First-principles data

Task: estimate the r2SCAN result for the 119Sn Mössbauer effect in Mg8Au3Sn2 (No. 65).
Answer: isomer shift against CaSnO3 or SnO2 (Sn) 1.93 mm/s, quadrupole splitting (Sn) -0.77 mm/s, field gradient Vzz (Sn) 9.31 ×10²¹ V/m² and field gradient's asymmetry (Sn) 0.06

Q: What does r2SCAN give for the 119Sn Mössbauer effect in Pd4SnSb (No. 12)?
A: The isomer shift against CaSnO3 or SnO2 (Sn) is 1.86 mm/s, the quadrupole splitting (Sn) is -1.86 mm/s, the field gradient Vzz (Sn) is 21.0 ×10²¹ V/m² and the field gradient's asymmetry (Sn) is 0.64.

Task: estimate the r²SCAN+rVV10 result for the 119Sn Mössbauer effect in Tl2HgSnS4 (No. 121).
Answer: isomer shift against CaSnO3 or SnO2 (Sn) 1.38 mm/s, quadrupole splitting (Sn) 0.26 mm/s, field gradient Vzz (Sn) -3.15 ×10²¹ V/m² and field gradient's asymmetry (Sn) 0.00

Q: What does r2SCAN give for the 119Sn Mössbauer effect in ZrPtSn (No. 186)?
A: The isomer shift against CaSnO3 or SnO2 (Sn) is 1.45 mm/s, the quadrupole splitting (Sn) is -0.76 mm/s, the field gradient Vzz (Sn) is 9.14 ×10²¹ V/m² and the field gradient's asymmetry (Sn) is 0.00.

Task: estimate the r2SCAN result for the 119Sn Mössbauer spectrum of SnGeF6 (Fm-3m).
Answer: isomer shift against CaSnO3 or SnO2 (Sn) 4.70 mm/s and quadrupole splitting (Sn) 0.00 mm/s

Q: What does r²SCAN+rVV10 give for the 119Sn Mössbauer spectrum of Tl2USnTe4 (P2/m)?
A: The isomer shift against CaSnO3 or SnO2 (Sn) is 3.61 mm/s, the quadrupole splitting (Sn) is -0.24 mm/s, the field gradient Vzz (Sn) is 2.79 ×10²¹ V/m² and the field gradient's asymmetry (Sn) is 0.51.

Task: estimate the r²SCAN+rVV10 result for the 119Sn Mössbauer spectrum of Rb2U2SnTe6 (C2/m).
Answer: isomer shift against CaSnO3 or SnO2 (Sn) 3.68 mm/s, quadrupole splitting (Sn) 0.27 mm/s, field gradient Vzz (Sn) -3.21 ×10²¹ V/m² and field gradient's asymmetry (Sn) 0.14

Task: estimate the r2SCAN result for the 119Sn Mössbauer effect in SnO(SeO3) (No. 46).
Answer: isomer shift against CaSnO3 or SnO2 (Sn) 0.04 mm/s, quadrupole splitting (Sn) 0.51 mm/s, field gradient Vzz (Sn) -5.67 ×10²¹ V/m² and field gradient's asymmetry (Sn) 0.76